Q: What does GGA-PBEsol give for ordered HgS₀.₇₅Se₀.₂₅ in P3m1, no. 156?
A: The density is 7.695 g cm⁻³, the mean NN distance is 2.564 Å, the unit cell dimension a is 4.207 Å, the c-axis length is 13.76 Å and the average of the 4 shortest interatomic distances from the Hg site is 2.579 Å.

Q: What does r2SCAN meta-GGA give for strontium scandate in Cmcm, no. 63?
A: The density is 4.56 g cm⁻³, the energy above the lowest-energy combination of other phases is 32 meV atom⁻¹ and the crystal binding energy relative to isolated atoms is 6.65 eV/atom.
Experimentally, SrSc2O4 (Pnma) has a density of 4.59 g/cm³.

Q: What does r2SCAN meta-GGA give for Be₂Sn₂P₃Sb in C2, no. 5?
A: The density is 4.493 g cm⁻³, the mean NN distance is 2.312 Å, the unit cell dimension a is 12.44 Å, the b is 5.585 Å, the c-axis length is 5.571 Å and the β angle of the conventional unit cell is 116.1 °.

Task: estimate the r2SCAN meta-GGA result for Au2RuO6 in P-4n2.
Answer: density 8.52 g cm⁻³, energy above the lowest-energy combination of other phases 85 meV atom⁻¹ and crystal binding energy relative to isolated atoms 3.75 eV/atom

Task: estimate the r2SCAN meta-GGA result for intermetallic FePd₄ in I4/m, no. 87.
Answer: density 11.01 g cm⁻³, energy above the lowest-energy combination of other phases 26 meV atom⁻¹, crystal binding energy relative to isolated atoms 4.34 eV/atom and D(EF) 0.82 per eV per atom

Task: estimate the r2SCAN meta-GGA result for intermetallic Li₆MgGa₂ in R-3m, no. 166.
Answer: density 2.31 g cm⁻³, energy above the lowest-energy combination of other phases 25 meV atom⁻¹, crystal binding energy relative to isolated atoms 2.07 eV/atom and D(EF) 0.27 per eV per atom

Task: estimate the r2SCAN meta-GGA result for terbium(III) hydride in P2₁3, no. 198.
Answer: density 7.57 g cm⁻³ and energy above the lowest-energy combination of other phases 68 meV atom⁻¹
In the lab, TbH3 (hexagonal, P-3c1) shows a density of 6.81 g/cm³.

Q: What does r2SCAN+rVV10 give for trigonal GST225?
A: The density is 6.25 g cm⁻³, the energy above the lowest-energy combination of other phases is 30 meV atom⁻¹, the crystal binding energy relative to isolated atoms is 2.97 eV/atom and the D(EF) is 0.06 per eV per atom.
In experiments on it, the density is 6.441 g/cm³ (trigonal, X-ray density).

Task: estimate the r2SCAN+rVV10 result for amorphous Si55Sr24Na21 oxide (remark: a learned potential made the glass).
Answer: density 3.023 g cm⁻³, elastic modulus 59.357 GPa, cation coordination number (mean) 4.913, average bond length 2.117 Å and formation energy per atom (E_form) -2.986 eV/atom

Q: What does r2SCAN+rVV10 give for super-Cmcm indium monoantimonide?
A: The density is 7.03 g cm⁻³, the energy above the lowest-energy combination of other phases is 136 meV atom⁻¹, the crystal binding energy relative to isolated atoms is 2.79 eV/atom and the D(EF) is 0.32 per eV per atom.
Experimentally, InSb (F-43m) has a cohesive energy of 523 kJ/mol. Experimentally, InSb (cubic, F-43m) has a density of 5.789 g/cm³ (single crystal, 298 K).

Q: What does r2SCAN+rVV10 give for calcium cadmium selenide (CaCd₂Se₃) in Imm2, no. 44?
A: The density is 4.56 g cm⁻³, the energy above the lowest-energy combination of other phases is 136 meV atom⁻¹ and the crystal binding energy relative to isolated atoms is 3.29 eV/atom.

Task: estimate the r2SCAN meta-GGA result for La3Ir2 in R-3m.
Answer: density 8.40 g cm⁻³, energy above the lowest-energy combination of other phases 44 meV atom⁻¹, crystal binding energy relative to isolated atoms 5.90 eV/atom and D(EF) 0.66 per eV per atom

Task: estimate the r2SCAN meta-GGA result for Si₂CO₆ in R-3, no. 148.
Answer: density 2.06 g cm⁻³, energy above the lowest-energy combination of other phases 20 meV atom⁻¹ and crystal binding energy relative to isolated atoms 6.23 eV/atom

Task: estimate the r2SCAN meta-GGA result for lithium manganese chloride (LiMnCl₃) in C2/m, no. 12.
Answer: density 2.66 g cm⁻³, energy above the lowest-energy combination of other phases 20 meV atom⁻¹ and crystal binding energy relative to isolated atoms 3.52 eV/atom

Task: estimate the r2SCAN meta-GGA result for Co₃GeAl₂ in P4/mmm, no. 123.
Answer: density 7.285 g cm⁻³, mean NN distance 2.442 Å, unit cell dimension a 2.856 Å, c-axis length 8.480 Å and average of the 8 shortest interatomic distances from the Ge site 2.434 Å

Task: estimate the r2SCAN0 result for RbBa7Sr8O16 in C2/m.
Answer: density 5.50 g cm⁻³ and energy above the lowest-energy combination of other phases 75 meV atom⁻¹